| Compound | Space group | Theory | Effective mass of holes in the a–b plane [m_e] | c-axis hole effective mass [m_e] |
|---|---|---|---|---|
| hexagonal lithium zinc antimonide | P63mc | r²SCAN | 0.73 | 0.10 |
| quartz-type boron phosphate | P3121 | r²SCAN | 7.5 | 2.1 |